First-principles data

According to DFT (r2SCAN), Hg4S3 [C2, No. 5] has a magnetic moment per formula unit of 0.00 μB.
At the hybrid DFT (HSE06) level, Mg2N3Sb [P42/mnm, No. 136] shows a magnetic moment of 0.00 μB per formula unit.
At the DFT (r2SCAN) level, AlPO4 [P-4m2] shows a magnetic moment of 0.00 μB/formula unit.
According to DFT (r2SCAN), As2RbTa [I-42d, No. 122] has a magnetic moment of 0.00 μB/formula unit.
At the hybrid DFT (HSE06) level, BaBi2S4 [Pnma, No. 62] shows a total magnetization per formula unit of 0.00 μ_B.
According to r2SCAN+D4, As2SiTe4 [R-3m, No. 166] has a net moment per formula unit of 0.00 μB.
According to DFT-PBE, PrZn2 [Imma, No. 74] (remark: 4f moments left out) has a total magnetic moment of 0.00 μB/formula unit.
According to DFT-PBEsol, RbSrFe4As4 [C2/m] (remark: doubtful; another spin order may be lower) has a net moment per formula unit of 1.74 μB.
According to DFT (r2SCAN), B5IrSc2Ti2 [Cmcm, No. 63] (remark: the magnetic order is undecided) has a magnetic moment of 0.62 μB/formula unit.
At the DFT-PBEsol level, L12 Fe3Ga [Pm-3m, No. 221] shows a magnetic moment of 6.84 μB/formula unit.
According to DFT (r2SCAN), CCaSm3 [R3m, No. 160] (remark: 4f moments left out; the magnetic order is undecided) has a magnetic moment per formula unit of 1.02 μB.
According to DFT (r2SCAN), Cu3GaS4 [Pmn21] has a total spin moment of 0.00 μB/formula unit.
At the DFT (r2SCAN) level, CMo8N5Pd4 [P-6m2, No. 187] shows a total spin moment per formula unit of 0.00 μB.
According to r2SCAN+U, CrF4InRb [Cccm, No. 66] has a total magnetization per formula unit of 0.00 μ_B.
At the r2SCAN+U level, Fe2O5Y [P21/c, No. 14] shows a magnetic moment of 0.00 μB/formula unit.
According to DFT (r2SCAN), LiN2O2Ti3 [C2/m, No. 12] has a magnetic moment of 0.00 μB/formula unit.